DFT results

When Zn substituting for Ga (site 1 of 3) in Ba₂Ga₄Pd₃Sn (C222) (1 in 12) is calculated with rMS-RPBEl (remark: doubtful: a reported test of magnetic order or of stability may not show what is said of it), the density of states N(E) averaged over approximately EF ± 0.4 eV is 0.504 states/eV per atom.
When BrHPbSe (C2/m) is calculated with r2SCAN+rVV10, the a-axis lattice constant is 11.54 angstrom, the lattice parameter b is 4.338 angstrom, the c lattice constant is 9.091 angstrom, the density is 6.000 g/cm³, the average nearest-neighbor distance is 2.198 angstrom and the lattice angle β of the conventional cell is 116.7 °.
When ordered Ni₃In₀.₅Al₀.₅ (P4/mmm) is calculated with r²SCAN, the ε1 at 633 nm is -12 and the absorptive part ε2 of the complex permittivity for 633 nm light is 22.
When C₄H₄O₂ (P-1) is calculated with r2SCAN+rVV10, the mean net atomic charge of C from Bader analysis is 0.38 e, the mean net atomic charge of H from Bader analysis is 0.23 e and the mean net atomic charge of O from Bader analysis is -1.23 e.
We ran r²SCAN on HfSnZn₂ (P4/mmm) (remark: metallic, and in good metals electrons carry most of the heat) and found that its electronic heat conductivity λe at 300 K by the Wiedemann–Franz–Lorenz law is 63 W/(m·K), its Pugh ratio (K/G) is 1.76, its vl is 4.32 km s⁻¹, its shear sound velocity is 2.46 km s⁻¹, its average sound velocity is 2.73 km s⁻¹, its Debye temperature is 311 K and its minimum phonon thermal conductivity is 0.75 W/(m·K).
When Remeika phase Ir₄Sm₃Sn₁₃ is calculated with r²SCAN, the B0 is 99 GPa.
We ran r2SCAN+rVV10 on Cmcm LaRh(010) grown on I-42d ZnGeAs₂(100) (remark: this method failed a lab check: work of separation) and found that its W_sep is 1.91 J/m^2.
When LiNbO3-type zinc metatitanate (R3c) is calculated with HSE, the calculated Eg is 4.65 eV. Measurements on ZnTiO3 (R-3) find a band gap of 3.06 eV.
When Ca₂Pt₂Sb (C2/c) is calculated with r²SCAN, the first-neighbor distance r(Pt–Pt) is 2.67 angstrom, the nearest-neighbour bond length d(Pt–Sb) is 2.68 angstrom and the nearest-neighbour bond length d(Ca–Pt) is 3.01 angstrom.
We ran r2SCAN with spin–orbit coupling on electrons in Sr4Bi2O (I4/mmm) (remark: The undoped crystal's own electrons and holes change the coefficient by 10 μV/K or more up to 10¹⁸ per cm³ at 900 K, and the second set's often at heavier doping and lower temperature too. Those values hang on the gap, and on giving electrons and holes the same relaxation time. r2SCAN usually makes a gap too narrow. HSE06 gives these bands a gap of 0.86 eV) and found that its Seebeck coefficient α for a doping density of 1e+18/cm³ at 600 K is -433 μV K⁻¹, its Seebeck coefficient α for a doping density of 1e+19/cm³ at 600 K is -243 μV K⁻¹ and its Seebeck coefficient α for a doping density of 1e+20/cm³ at 600 K is -102 μV K⁻¹.
We ran LDA on Bi₂LaY (R-3m) (remark: doubtful: it includes the strain energy of another functional's geometry) and found that its formation energy per atom is -0.99 eV per atom.
When the (010) surface plane of CTiZr (Pmmn) is calculated with r²SCAN, the surface energy σ is 1.79 J/m^2.
When AsIn₂Se (P-3m1) is calculated with HSE06+D3, the magnetization M is 0.00 μB per atom.
When DyO₆RhSr₃ (R-3c) is calculated with r²SCAN, the electron Fröhlich parameter αe is 5.50 and the ⟨ħω_LO⟩ is 52 meV.
We ran GFN1-xTB (tight binding) on ordered In₀.₂Al₀.₈P₀.₆As₀.₄ (I-4m2) (on the lattice of InGa4P3As2) (remark: without LO-TO splitting) and found that its maximum zone-center phonon frequency (no LO-TO splitting) is 381 1/cm.
We ran r²SCAN on HfO (hafnium(II) oxide) (P-62m) and found that its B0 is 225 GPa.
We ran HSE06+D3(BJ) on ordered Cd₀.₂₅Hg₀.₇₅O (Pm) (+1% biaxial strain in the (010) plane) and found that its lowest zone-center optical phonon frequency (negative if imaginary) is 27.53 1/cm.
We ran GGA-PBEsol on AgS₂Y (P3m1) and found that its calculated Eg is 1.95 eV.
When CuGaGe (F-43m) is calculated with r²SCAN, the density is 7.008 g/cm³, the average nearest-neighbor distance is 2.512 angstrom, the a-axis lattice constant is 5.800 angstrom and the average distance from the Cu site to its 8 nearest neighbors is 2.512 angstrom.
When mobile holes (h⁺) in AsNdPd (P6₃/mmc) is calculated with HSE, the Seebeck coefficient α for a doping density of 1e+18/cm³ at 300 K is -12 μV K⁻¹, the Seebeck coefficient α for a doping density of 1e+19/cm³ at 300 K is -12 μV K⁻¹, the Seebeck coefficient α for a doping density of 1e+20/cm³ at 300 K is -10 μV K⁻¹ and the Seebeck coefficient α for a doping density of 1e+21/cm³ at 300 K is 11 μV K⁻¹.
We ran r²SCAN on GaHf₂Ni₆ (P-3m1) and found that its hyperbolic bandwidth is 0.00 eV and its average interband ε₂ between 800 and 2500 nm is 43.
We ran r²SCAN on MnMoSc (Imma) and found that its formation energy per atom is -0.02 eV per atom.
We ran GGA-PBEsol on La substituting for Th in Al₂C₃Th₂ (Pnnm) (1 in 8) and found that its substitution energy E_sub is 0.95 eV.
When Mg₂MnNi₃ (P6₃/mmc) is calculated with r²SCAN, the elastic constant C11 is 216 GPa, the elastic constant C12 is 73.1 GPa, the elastic constant C13 is 65.0 GPa, the elastic constant C33 is 223 GPa and the elastic constant C44 is 47.8 GPa.